BaSeF (C2/m) / r²SCAN+rVV10 / electron effective mass at 23° from the normal to the bc plane 1.3 m0 / electron effective mass at 23° from the c axis 2.7 m0 / me* along b 4.4 m0
MnB2 (Pmmn) / r2SCAN / imaginary part of the interband dielectric function at 3 eV 18 / imaginary part of the interband dielectric function at 5 eV 14
Zn4NaP3 (R-3m) / r2SCAN / sodium electric field gradient (Vzz) -0.24 ×10²¹ V/m² / EFG asymmetry parameter η at the Na site 0.00 / size of the Na NMR quadrupolar coupling CQ 0.607 MHz / highest ν_NQR(Na) 0.304 MHz
Co3MnGe2(0001) surface (P-3m1) / r2SCAN / surface energy per unit area 1.21 J m⁻²
HgCu4 (I4/m), +2% uniaxial strain along [110], other dimensions held / r2SCAN / wavenumber of the lowest-lying optical phonon at the Brillouin zone centre (negative if imaginary) 97.37 1/cm
InPtRhLa (P-6m2) / r2SCAN / E_f -0.84 eV/atom
β-AlGaO3–β-Al1.5In0.5O3 heterointerface on β-Al1.5In0.5O3(001) / a dielectric-dependent hybrid with spin–orbit coupling / barrier height for electrons going from β-AlGaO3 to β-Al1.5In0.5O3 -0.077 eV / calculated bandgap of β-AlGaO3 6.037 eV / calculated bandgap of β-Al1.5In0.5O3 6.105 eV
La6IrO12 (R-3), at 300 K / r2SCAN / phonon frequency below which 50% of the heat is carried for a grain size of 100 nm 59 1/cm / phonon frequency below which 90% of the heat is carried for a grain size of 100 nm 153 1/cm